Task: estimate the a calculation of effective masses (r2SCAN on HSE06's structure, without spin-orbit coupling) result for LuBa2SbO6 (Fm-3m).
Answer: abs(Ev↑ − Ev↓) 0.00 eV

Q: What does a calculation of effective masses (r2SCAN on HSE06's structure, without spin-orbit coupling) give for IrPS (Pca21)?
A: The abs(Ev↑ − Ev↓) is 0.00 eV.